First-principles data

r2SCAN predicts that Ba2MnN3 (Cmce) has a Néel point of 57 K, a magnetic transition temperature from mean-field theory (MFT) of 194 K, a paramagnetic Curie temperature θ<sub>p</sub> of -229 K, a magnon energy bandwidth of 53 meV, a maximum spin-wave velocity of 23 km/s and a lowest magnon propagation speed of 7.8 km/s.